Computed values

Q: What does r²SCAN give for the 121Sb Mössbauer effect in Au₁₄InSb (No. 38)?
A: The isomer shift against InSb (Sb) is -3.21 mm/s, the quadrupole coupling (Sb) is -1.55 mm/s, the field gradient Vzz (Sb) is 3.53 ×10²¹ V/m² and the field gradient's asymmetry (Sb) is 0.06.

Q: What does LDA give for TiSSe (I212121) (+2% uniaxial strain along [010])?
A: The electron effective mass is 1.36 m_e.

Task: estimate the PET-OMat-S (machine-learned potential) result for CrMg₆ (No. 225) (remark: not the ground state).
Answer: lowest optical phonon at the zone centre (negative if imaginary) -47.92 cm⁻¹

Q: What does SevenNet-l3i5 (machine-learned potential) give for PbAl₂HfO₆ (No. 38)?
A: The shear modulus (Hill average) is 67.69 GPa, the Young's modulus (Hill average) is 174.9 GPa, the Poisson's ratio (Hill average) is 0.292, the longitudinal speed of sound in a polycrystal is 5.457 km/s, the transverse speed of sound in a polycrystal is 2.958 km/s and the elastic Debye temperature is 435.4 K.